First-principles data

Task: estimate the DFT-r2SCAN result for ZrAgAl in P-62m.
Answer: formation energy -0.3 eV/atom